Compound; Space group; Theory; Result
cubic thallium lead triiodide (TlPbI3); Pm-3m, #221; DFT (PBEsol); "unit cell volume 236.4 Å³; number of formula units Z 1; volume per atom 47.28 Å³"
trigonal Tl9Sb2AsS9; P3m1, #156; DFT (PBE); unit cell volume (Z = 1) 631.7 Å³
tetragonal LaAuGe; I4_1md, #109; r2SCAN meta-GGA; unit cell volume (Z = 4) 290.5 Å³
trigonal HfZr2Se3Te3; P31m, #157; DFT-LDA; volume of the unit cell (Z = 1) 231.6 Å³
LiScSiO4; Pnma; r2SCAN+rVV10; "conventional cell volume (28 atoms) 295.7 Å³; volume per atom 10.56 Å³"
tetragonal Cs2HgNiCl6; I4/mmm, #139; r2SCAN+rVV10; volume of the conventional unit cell (Z = 2) 551.0 Å³
orthorhombic CsBeCrTe3; Cmcm, #63; r2SCAN+rVV10; "cell volume V 725.3 Å³; number of formula units Z 4; volume per atom 30.22 Å³"
HfTi2N; Cmc21; DFT (PBEsol); unit-cell volume (16 atoms) 232.1 Å³
rhombohedral Nb2Co3Ag2; R3m, #160; r2SCAN meta-GGA; "unit-cell volume (hexagonal axes) 316.3 Å³; number of atoms in the cell 21"
NaCl-type scandium monobismuthide; -; DFT-LDA; "cell volume V (8 atoms) 202.1 Å³; volume per atom 25.27 Å³"
Y2ScGaN4; R3m; PET-MAD-S 1.6 (machine-learned potential); "cell volume V (hexagonal axes) 299.0 Å³; number of atoms in the cell 24; volume per atom 12.46 Å³"
orthorhombic V6NbMo; Amm2, #38; r2SCAN meta-GGA; "unit-cell volume (16 atoms) 226.2 Å³; volume per atom 14.13 Å³"
rhombohedral TlAsTe2; R3m, #160; vdW-DF3-opt1; volume of the conventional unit cell (hexagonal axes, Z = 3) 363.3 Å³
tetragonal SnSi2; I-4m2, #119; GFN1-xTB (tight binding); "volume of the conventional unit cell 301.7 Å³; number of atoms in the cell 12"
tetragonal CoMnAlO4; P4_122, #91; r2SCAN+U; "cell volume V 283.9 Å³; number of formula units Z 4"
La2Pt4GaAs3; P-4m2; r2SCAN meta-GGA; cell volume (Z = 1) 196.0 Å³